Formula; Space group; Theory; Result
Ag2As2O7; Fd-3m; r²SCAN; volume of the unit cell (Z = 8) 919.6 Å³
LaPd2Sb2; P4/nmm; PET-OMAD-S (machine-learned potential); "volume of the unit cell 222.7 Å³; number of atoms in the cell 10"
Al3BN3P; P3m1, trigonal; PBEsol+D3(BJ)-ATM; "volume of the unit cell 86.15 Å³; number of atoms in the cell 8"
Y3Si; Pnma, orthorhombic; GGA-PBEsol; "volume of the unit cell 426.8 Å³; number of atoms in the cell 16; volume per atom 26.68 Å³"
Ir3Zr2Si; R-3m, rhombohedral; r²SCAN; "volume of the unit cell (hexagonal axes) 290.9 Å³; number of formula units Z 3"
Ru; -; SevenNet-l3i5 (machine-learned potential); "volume of the unit cell 27.89 Å³; number of atoms in the cell 2"
Bi3O10N2; P2, monoclinic; optB86b-vdW; volume of the unit cell (Z = 2) 388.8 Å³
TaHfN2; Pbcm, orthorhombic; r²SCAN; volume of the unit cell (16 atoms) 177.0 Å³
Sr5Ag2O8; I4/mmm; r²SCAN; volume of the unit cell (30 atoms) 449.4 Å³
GaAlPt12Hf2; I4/mmm, tetragonal; r²SCAN; "volume of the unit cell 494.9 Å³; number of formula units Z 2; volume per atom 15.47 Å³"
Al3P2As; Pmn2_1, orthorhombic; GGA-PBEsol; "volume of the unit cell 254.6 Å³; number of atoms in the cell 12; volume per atom 21.22 Å³"
Al3Rh8Mg4Si; Pm-3m, cubic; GGA-PBEsol; "volume of the unit cell 216.3 Å³; number of formula units Z 1; volume per atom 13.52 Å³"
CuAu-I ordered GaInAs2; P-4m2; GGA-PBEsol; volume of the unit cell (4 atoms) 101.6 Å³
Th4Si3As; Pm-3m, cubic; r²SCAN; "volume of the unit cell 221.3 Å³; number of formula units Z 1; volume per atom 27.66 Å³"
ZnHg4S5; R3m, rhombohedral; Stillinger-Weber (force field); "volume of the unit cell (hexagonal axes) 718.5 Å³; number of formula units Z 3"
B2 CuSc; Pm-3m, cubic; GGA-PBEsol; "volume of the unit cell 33.21 Å³; number of atoms in the cell 2"
ZnNi2La2; Immm, orthorhombic; GGA-PBEsol; "volume of the unit cell (Z = 2) 195.5 Å³; volume per atom 19.55 Å³"
Zr3InN2; P6_3/mmc, hexagonal; r²SCAN; "volume of the unit cell 187.3 Å³; number of formula units Z 2"
BaBiPo3; P4/nmm; r2SCAN+rVV10; "volume of the unit cell (Z = 2) 384.5 Å³; volume per atom 38.45 Å³"
InV3; P6_3/mmc, hexagonal; LDA; "volume of the unit cell (8 atoms) 116.9 Å³; volume per atom 14.61 Å³"
SnGe2S5Te; P1, triclinic; r2SCAN+D3(BJ); "volume of the unit cell 202.6 Å³; number of formula units Z 1"
MoNbNaO6; R3, rhombohedral; r2SCANh; volume of the unit cell (hexagonal axes, Z = 3) 343.2 Å³
AlTi; R-3m, rhombohedral; r2SCAN+D3(BJ)-ATM; volume of the unit cell (hexagonal axes, 12 atoms) 199.2 Å³
GaB5N3P3; Cm, monoclinic; r²SCAN; "volume of the unit cell 237.3 Å³; number of atoms in the cell 24"
Ni4ZnGaN2; P-6m2; HSE; volume of the unit cell (Z = 1) 83.83 Å³
CaGe2; I4/mmm, tetragonal; LDA; "volume of the unit cell (Z = 2) 125.2 Å³; volume per atom 20.87 Å³"
Al2In4As3Sb3; P3m1, trigonal; rev-vdW-DF2; volume of the unit cell (Z = 1) 370.5 Å³
CaPO3F; C2/m, monoclinic; r²SCAN; volume of the unit cell (24 atoms) 315.4 Å³
WIrO5; P-1, triclinic; r2SCAN+rVV10; "volume of the unit cell 155.3 Å³; number of atoms in the cell 14; volume per atom 11.09 Å³"
Mg4S2SeTe; P3m1, trigonal; MACE-MPA-0 (machine-learned potential); "volume of the unit cell 215.4 Å³; number of formula units Z 1"
Cu3Si; I4/mmm, tetragonal; r²SCAN; "volume of the unit cell (Z = 2) 92.72 Å³; volume per atom 11.59 Å³"
Pb2Cs2Br3I3; Cmmm, orthorhombic; GGA-PBEsol; "volume of the unit cell 897.3 Å³; number of formula units Z 2"